formula, space group, theory, remark, result
rhombohedral Pb₄PtIr₃O₁₄, "R3̄m, No. 166", DFT-PBEsol, -, cell volume (hexagonal axes) 813.1 Å³; number of atoms in the cell 66; volume per atom 12.32 Å³
tetragonal MgZrIrRh, "P4̄2m, No. 111", DFT-PBEsol, -, cell volume (Z = 4) 255.7 Å³
monoclinic BaLu₂Co₂O₇, "C2/m, No. 12", PBE+U, -, cell volume (Z = 4) 580.3 Å³
cubic perovskite SrHfO₃, -, DFT-PBEsol, -, cell volume 68.70 Å³; number of formula units Z 1
orthorhombic InB₄N₃P₂, "Imm2, No. 44", DFT-r2SCAN, -, cell volume 203.0 Å³; number of atoms in the cell 20
orthorhombic Sn₅PbS₄Se₂, "Amm2, No. 38", DFT-PBE, -, cell volume 643.3 Å³; number of atoms in the cell 24
2H-SnS2, P-3m1, rVV10, -, cell volume (Z = 1) 70.62 Å³
MgHf2Sn, P4/mmm, DFT-PBEsol, -, cell volume (Z = 1) 82.46 Å³
orthorhombic KFeF₄, "Pmm2, No. 25", DFT-HSE06, -, cell volume 282.6 Å³; number of formula units Z 3; volume per atom 15.70 Å³
LaHgSbS, R-3m, DFT-r2SCAN, -, cell volume (hexagonal axes) 700.6 Å³; number of formula units Z 6
hexagonal Zr₅AuSn₃, "P6₃/mcm, No. 193", r2SCAN+rVV10+SOC, -, cell volume 388.7 Å³; number of atoms in the cell 18
HfTiNbAu, P4mm, SevenNet-l3i5 (machine-learned potential), doubtful: it relaxed to a cell whose proportions differ from the given one's by over 8%, cell volume (4 atoms) 75.44 Å³; volume per atom 18.86 Å³
Sc4Ru3Pd, I41/amd, DFT-PBEsol, -, cell volume 515.9 Å³; number of formula units Z 4; volume per atom 16.12 Å³
LaAl2Si2, P-3m1, SevenNet-0 (machine-learned potential), -, cell volume 109.3 Å³; number of formula units Z 1
alpha-GeS, -, rev-vdW-DF2, -, cell volume 167.2 Å³; number of formula units Z 4; volume per atom 20.90 Å³
Sr4Sb2O, I4mm, DFT (LDA), doubtful, cell volume 399.6 Å³; number of atoms in the cell 14
orthorhombic SrCaAg₂Au₂Si₄, "C222, No. 21", DFT-r2SCAN, -, cell volume 388.4 Å³; number of formula units Z 2
monoclinic CuNb₃O₈, "P2₁/c, No. 14", r2SCAN0, -, cell volume 554.4 Å³; number of formula units Z 4
Ca6Sn2NF, Fm-3m, DFT-PBEsol, -, cell volume (Z = 4) 911.3 Å³
orthorhombic HfNb₅, "Cmmm, No. 65", DFT-PBEsol, -, cell volume 216.9 Å³; number of formula units Z 2
Fe7AlN2, P4/mmm, SCAN, doubtful, cell volume 108.3 Å³; number of formula units Z 1
trigonal MgPb₂SSe₂, "P3̄m1, No. 164", PET-OMAD-S (machine-learned potential), -, cell volume (Z = 1) 148.7 Å³
tetragonal PrLuAgZn, "P4mm, No. 99", DFT-PBEsol, -, cell volume 88.71 Å³; number of atoms in the cell 4
rhombohedral Zr₄Tl₂C₃, "R3̄m, No. 166", DFT-r2SCAN, -, cell volume (hexagonal axes) 464.9 Å³; number of formula units Z 3; volume per atom 17.22 Å³